{"compound": "Ge1 Rh2 Sr2", "space_group": "C2/c", "method": "DFT (r2SCAN)", "unscreened free-carrier plasma energy ħω_p [eV]": 2.55, "lowest of the three principal unscreened plasma energies [eV]": 1.73, "energy of the lowest-lying plasmon [eV]": 10.69, "solar absorptance α_s (opaque) [%]": 48, "visible light transmittance of a 10 nm film [%]": 29, "width of the photon-energy range with hyperbolic dispersion [eV]": 0.00}
{"compound": "S3 Sc2", "space_group": "Fddd", "system": "(103)-oriented surface, S3 Sc2-terminated, with S3 Sc2 beneath, from the bulk band edges", "method": "hybrid DFT (HSE06)", "surface ionization energy [eV]": 6.13}
{"compound": "ordered Mg0.5Zn0.5O", "space_group": "Pmc2_1", "method": "DFT (r2SCAN)", "d_NN(Mg–O) [Å]": 1.96, "d_NN(Zn–O) [Å]": 1.97}
{"compound": "Cs2 O12 Te1 W3", "space_group": "P6_3", "method": "PBEsol, Reuss's bound, as under hydrostatic pressure", "compression modulus [GPa]": 44}
{"compound": "cubic perovskite SrFeO3", "method": "DFT (r2SCAN)", "width of the transparency window above the lowest plasmon [eV]": 0.00, "width of the photon-energy range with indefinite permittivity [eV]": 0.00, "chroma C*": 13, "CIE 1976 lightness (L*)": 68, "CIE a*": -3, "b* component in CIE L*a*b* color space": -13}
{"compound": "Cu1 In1 Se3 Zr1", "space_group": "P2_1/m", "method": "DFT (r2SCAN)", "enthalpy of formation [eV per atom]": -0.95}
{"compound": "Co4 Cu3 La1 O12", "space_group": "Im-3", "method": "r2SCAN+U", "D_calc [g/cm³]": 6.87}
{"compound": "gamma-TiAl", "method": "DFT (LDA)", "lowest optical phonon frequency at Γ (imaginary shown as negative) [1/cm]": 274.3}
{"compound": "Mn(OH)Cl", "space_group": "Pnma", "method": "r2SCAN+U+rVV10", "V_zz at the Cl nucleus [×10²¹ V/m²]": 1.21, "electric field gradient asymmetry η at the chlorine nucleus": 0.67, "absolute value of the nuclear quadrupole coupling constant of chlorine [MHz]": 2.39, "highest-frequency Cl NQR line [MHz]": 1.28}
{"compound": "Al3 Ba1", "space_group": "Pmma", "method": "DFT (r2SCAN)", "avg. Bader vol. (Ba) [Å^3]": 29.6, "avg. Bader vol. (Al) [Å^3]": 24.2}
{"compound": "ordered Mg0.5Cd0.5Te", "space_group": "Cmmm", "system": "point defect Vac(Cd)^{0}, under cadmium-rich conditions", "method": "DFT (r2SCAN)", "E_f [eV]": 3.25}
{"compound": "Mn2 S3", "space_group": "R-3", "method": "DFT (r2SCAN)", "plasma energy ħω_p [eV]": 1.33, "rms Fermi velocity ⟨v_F²⟩^(1/2) [×10⁵ m/s]": 2.08, "ρλ [×10⁻¹⁶ Ω m²]": 62.8, "minimum plasma frequency [eV]": 1.17, "plasma frequency along the direction where it is highest [eV]": 1.41, "ρ × λ (best axis) [×10⁻¹⁶ Ω m²]": 56.8}